First-principles data

Q: What does r2SCAN give for Mg5Li6Sb4O16F4 [I-4]?
A: The cell volume V (Z = 4) is 1560 Å³.